{"formula": "YPd₁₄Sb", "sg": "P4/mmm", "xc": "r²SCAN", "mean Bader basin volume (Y) [Å³]": 12.6, "mean Bader basin volume (Pd) [Å³]": 15.9, "mean Bader basin volume (Sb) [Å³]": 16.9}
{"formula": "tetragonal spinel GeCu₂O₄", "case": "Ga atom occupying a Ge lattice site, 1 in 4", "xc": "HSE06", "calculated widest gap near the Fermi level [eV]": 2.712}
{"formula": "GdAl₂ (111)", "sg": "Fd3̄m", "case": "terminated by 3 Al, with Gd beneath", "xc": "r²SCAN", "work function [eV]": 4.5}
{"formula": "Ba(110) on Sr-ended SrHfO3(101) (orthorhombic perovskite structure)", "xc": "r2SCAN+rVV10", "remark": "this method failed a lab check: a work of adhesion's change between two substrates", "work of separation [J/m²]": 0.91, "work of adhesion (at most twice the metal's surface energy) [J/m²]": 0.80, "contact angle [degrees]": 0}
{"formula": "Sc₂AgS", "sg": "Cmcm", "xc": "r²SCAN", "shear modulus [GPa]": 34.8, "Young's modulus [GPa]": 92.9, "Poisson ratio": 0.33, "density [g/cm³]": 4.94, "hydrostatic bulk modulus [GPa]": 93.6}
{"formula": "RbBaBr₃ (100)", "sg": "Pmmn", "case": "9.8 Å film", "xc": "HSE12s", "calculated band gap [eV]": 5.0}
{"formula": "ScHfN₂", "sg": "P4/mmm", "xc": "PBEsol", "resistivity times mean free path, ρλ (in the basal plane) [10⁻¹⁶ Ω m²]": 10.16, "resistivity times mean free path, ρλ (along c) [10⁻¹⁶ Ω m²]": 10.68}
{"formula": "Zr₂TiPt", "sg": "P4/mmm", "xc": "r²SCAN", "nearest neighbours (Zr–Pt) [Å]": 2.90, "nearest neighbours (Zr–Ti) [Å]": 2.96}